Calculations on Y6NbSe12 (R-3) with MACE-MPA-0 (machine-learned potential) (remark: without LO-TO splitting) yield a highest zone-center phonon frequency of 196 cm-1.
With r2SCAN, we obtain for monoclinic Ac₂BeO₄ (P2₁/c) (remark: without LO-TO splitting) a highest zone-center phonon frequency of 808 cm-1.